Simulation summary

PBEsol+DMFT at 600 K with a fixed double counting predicts that C14 Laves phase TiFe$_2$ (double counting: fixed, kelvin: 600) has a proportion of states on the magnetic ions at the poorer edge of the DMFT band gap, defined as 0 if the gap is absent or set by a broad band of 0.0 %. PBEsol+DMFT at 600 K with a fixed double counting gives Mn4Si (space group I4/m) (double counting: fixed, kelvin: 600) a proportion of states on the magnetic ions at the poorer edge of the DMFT band gap, defined as 0 if the gap is absent or set by a broad band of 0.0 %. PBEsol+DMFT at 600 K predicts that orthorhombic SrMnHf$_2$O$_6$ (space group #26) (double counting: following, kelvin: 600) has a proportion of states on the magnetic ions at the poorer edge of the DMFT band gap, defined as 0 if the gap is absent or set by a broad band of 2 % and a DMFT lasting moment m averaged over the Mn sites of 4.9 μB. PBEsol+DMFT at 600 K with a fixed double counting gives hexagonal LiMn$_6$Bi$_6$ (space group #189) (double counting: fixed, kelvin: 600) a proportion of states on the magnetic ions at the poorer edge of the DMFT band gap, defined as 0 if the gap is absent or set by a broad band of 0.0 %.